Computed values

Formula	Symmetry	System	Functional	Remark	Result
Ca₃SeC₃	P6̄m2, #187	-	revTPSS	-	theoretical direct band gap 1.927 eV
InNiLa₂	P4/mmm, #123	-	r²SCAN	-	ρλ along the worst axis 17.8 ×10⁻¹⁶ Ω m²
PuTl₂O₄	C2/m, #12	-	r²SCAN	-	distance to the convex hull 64 meV/atom; cohesive energy (E_coh) 4.58 eV per atom; mass per unit volume 9.13 g/cm3; DFT+SOC formation energy -1.911 eV per atom
V4Co5As5	I-4	-	r²SCAN	-	vanadium phonon band centre 265 cm⁻¹; cobalt phonon band centre 254 cm⁻¹; arsenic phonon band centre 205 cm⁻¹
SnHfMnO₆	P4₂nm, #102	-	r²SCAN+U	-	u_rms,∥c(O, 298 K) 0.064 Å; rms thermal displacement of O atoms normal to the c axis at 298 K 0.076 Å
PtRhMo₂	Pmm2, #25	-	r²SCAN	-	imaginary dielectric function ε2 (interband only) at 3 eV 33; imaginary dielectric function ε2 (interband only) at 5 eV 11
LaCu2SnN	Cmcm	-	r²SCAN	-	elastic modulus c11 159 GPa; elastic modulus c12 87.4 GPa; elastic modulus c13 77.9 GPa; elastic modulus c22 107 GPa; elastic modulus c23 76.4 GPa; elastic modulus c33 169 GPa
WGaInO₆	P3̄1c, #163	-1.5% [0001] uniaxial strain	HSE06	-	theoretical bandgap energy 4.11 eV
PbCuHo	P6₃mc, #186	-	r²SCAN	-	number of electrons in occupied 6p states per Pb atom 3.3; normalized first moment of the occupied Pb 6p projected density of states about EF -2.79 eV
KIrCl6	C2/c	-	r²SCAN+rVV10	-	m*h,∥c 2.2 m_0; hole effective mass along the b axis 5.6 m_0
Rb₃OI	Pm3̄m, #221	-	PBEsol	-	lowest Γ-point phonon frequency excluding acoustic modes (imaginary reported as negative) 40.96 cm⁻¹
VYCsCl₆	P312, #149	-	r²SCAN+U+rVV10	-	absolute value of the nuclear quadrupole coupling constant of chlorine 10.0 MHz; highest zero-field quadrupole resonance frequency of the Cl nuclei 5.38 MHz
Ni₈FeGe₂	Immm, #71	-	r²SCAN	-	largest spin magnetic moment in an atom-centered sphere 3.19 μ_B
AlPt₅Ge	P4/mmm, #123	-	PBEsol	without LO-TO splitting	top zone-centre optical mode 253 cm⁻¹
RhNi₃Co₂	C2/m, #12	-	r²SCAN	-	formation energy from the elements 0.02 eV per atom
HgLiCsF₆	P312, #149	-	HSE06	-	lowest Γ-point phonon frequency excluding acoustic modes (imaginary reported as negative) -726.8 cm⁻¹